Computed values

tetragonal YAgTe₂ (P4̄2₁m), Y interstitial
functional: r²SCAN+rVV10 with HSE06 band edges
remark: further charges may be stable
emission width at 300 K (hole capture at charge +2): 0.27 eV

InGaAs₂(112) [zincblende (110)] covered by AlInAs₂(112) [zincblende (110)], coincidence cell 2
functional: HSE
remark: not checked against measurements
valence offset (film less substrate): -0.24 eV
conduction offset (film less substrate): 0.59 eV

Nb2Zn3Ga3 (Pmmm)
functional: r²SCAN
volume: 15.1 Å³ per atom

tetragonal Sr₂Cu₃O₄I₂ (I4/mmm)
functional: r²SCAN+U
volume: 20.1 Å³ per atom

LiCoGa5 (P4/mmm)
functional: r²SCAN
resistivity times mean free path along worst axis: 13.4 ×10⁻¹⁶ Ω m²

alpha-quartz-type GaAsO4 (P3121), Ga on As's site, in the growth that favours it most
functional: r²SCAN with HSE06 band edges
formation energy with Fermi level at valence band top (charge +1): 3.34 eV
formation energy with Fermi level at valence band top (charge -1): 7.19 eV
formation energy with Fermi level at valence band top (charge -2): 10.44 eV

orthorhombic Sb(SH)S (Pnma)
functional: r²SCAN+rVV10 shifted to the HSE06 gap
calculated onset above band gap: 0.38 eV
onset of direct absorption at 10 per μm: 2.95 eV
direct absorption at 589 nm: 0.00 per μm
efficiency of an ideal solar cell 0.5 μm thick by direct absorption: 6.4 %

Ti12ZnGa3 (P4/mmm), neutral Ti vacancy (site 2 of 5), 32-atom cell
functional: r²SCAN
mean outward shift of the defect site's first shell of neighbours: -0.057 Å
largest shift of a host atom: 0.158 Å

trigonal MgZn₇O₈ (P3m1), +3% biaxial strain in the (0001) plane, other dimensions held
functional: r²SCAN+D3(BJ)
calculated smallest direct gap: 1.464 eV

tetragonal FeCoNi₂B₂ (P4̄2m)
functional: GGA-PBEsol
remark: the magnetic order is undecided
largest atomic moment: 1.61 μB
magnetisation: 0.65 T
size of the spin polarisation at Fermi level: 28 %
lead of parallel spins over the best other order: 1 meV per magnetic atom

triclinic YMnW₂O₈ (P1)
functional: r²SCAN+U
magnetic moment: 0.00 μB per atom

rhombohedral Pb₃Cd₂S₃Te₂ (R3m)
functional: HSE03+SOC
calculated band gap: 0.70 eV

monoclinic Cs₂CrH₄F₁₀ (P2₁/c)
functional: HSE
sizes of the largest moments within atomic spheres (Cr): 1.63 μB

orthorhombic MgZnHg₂Te₄ (Fmm2)
functional: GGA-PBEsol
volume: 32.5 Å³ per atom

cubic SrZrO₃(100) deposited on AgAlO₂(101̄0), coincidence cell 2
functional: r²SCAN+rVV10
work of separation: 0.953 J/m²
shortest distance across: 2.18 Å
interface dipole: -0.285 eV

monoclinic KSrB₅O₉ (P2₁/c)
functional: r²SCAN
energy above hull: 0.0 meV/atom
cohesive energy: 6.44 eV/atom
density: 2.85 g/cm³

monoclinic Y₄Al₄O₁₁ (Pm)
functional: r²SCAN
remark: signs depend on the cell's orientation
second-harmonic coefficient (d31): -6.65 pm/V
second-harmonic coefficient (d13): 2.95 pm/V
second-harmonic coefficient (d33): -2.82 pm/V
second-harmonic coefficient (d11): -1.80 pm/V
second-harmonic coefficient (d32): 1.44 pm/V
second-harmonic coefficient (d12): 0.21 pm/V

triclinic C₁₆H₁₄S₂ (P1̄)
functional: r²SCAN+rVV10 shifted to the HSE06 gap
refractive index at long wavelengths: 1.81
electronic permittivity: 3.27
refractive index at 589 nm: 1.84
birefringence at long wavelengths: 0.109
birefringence at 589 nm: 0.123
Abbe number: 41

tetragonal Sc₂MgRh₄Ga (P4/mmm)
functional: r²SCAN
interband ε2 (0.5 eV): 52
interband ε2 (0.75 eV): 43
interband ε2 (1 eV): 36
interband ε2 (1.25 eV): 33
interband ε2 (1.5 eV): 26
interband ε2 (2 eV): 15

rhombohedral Pb₂Sn₂MgTe₅ (R3m)
functional: GGA-PBEsol
volume: 31.0 Å³ per atom

La4CSe2S (P2/m)
functional: r²SCAN+rVV10
permittivity at 633 nm (ε1): 1.9
permittivity at 633 nm (ε2): 4.1

AgOs2O2Br6 (Cm)
functional: r²SCAN+rVV10
absorption of a small sphere in water (400 to 700 nm): 22 μm²/μm³
absorption of a small sphere in water (700 to 1350 nm): 5.5 μm²/μm³

LuCu2ScO2Se2 (P4mm)
functional: HSE
calculated least direct gap: 2.31 eV
calculated band gap with spin-orbit coupling: 2.21 eV

NiPd8Pt2 (C2/m)
functional: r²SCAN
mean Bader basin volume (Ni): 11.2 Å³
mean Bader basin volume (Pd): 14.7 Å³
mean Bader basin volume (Pt): 16.5 Å³

CaLa2Ga2 (P4/mbm)
functional: r²SCAN
electrons per atom (filled shells, La 5d): 2.2
band centre from the Fermi level (filled shells, La 5d): -1.21 eV
electrons per atom (filled shells, La 4f): 0.1
band centre from the Fermi level (filled shells, La 4f): -0.66 eV
electrons per atom (filled shells, Ga 4s): 1.2
band centre from the Fermi level (filled shells, Ga 4s): -5.57 eV

Ag2Zr(SeO3)2F2 (Cmce), Ag vacancy, site 8e at 0.25 0.23 0.25, in equilibrium with the phases into which the crystal would decompose
functional: r²SCAN with HSE06 band edges
remark: further charges may be stable
formation energy with Fermi level at valence band top (charge -1): 1.63 eV

tetragonal Ti₂MnIr₂AuAl₂ (P4̄m2)
functional: r²SCAN
interband ε2 (0.5 eV): 33
interband ε2 (0.75 eV): 30
interband ε2 (1 eV): 19
interband ε2 (1.25 eV): 19
interband ε2 (1.5 eV): 21
interband ε2 (2 eV): 21

triclinic Li₄Bi₂O₅ (P1̄)
functional: r²SCAN
nearest neighbours (Li–O): 1.93 Å
nearest neighbours (Bi–O): 2.04 Å

triclinic Sr₃LaTi₂O₈ (P1)
functional: HSE
calculated least direct gap: 1.52 eV

monoclinic Ca₂MnTa₂O₈ (C2/c), at 300 K
functional: r²SCAN+U
cubic forces at classical thermal displacements percent of harmonic: 15
four phonon percent of heat carrying phonons scattering: 10
tunnelling percent of conductivity: 31

monoclinic Rb₂LiLa(BO₃)₂(102̄) surface (P2₁/c), Li-terminated, with O beneath
functional: r²SCAN
surface energy: 0.56 J/m²

NiRuF6 (R-3)
functional: HSE
electronic permittivity: 2.85
refractive index: 1.69
birefringence: 0.036
reflectance below the gap: 0.066
electronic polarisability: 8.81 Å³ per formula unit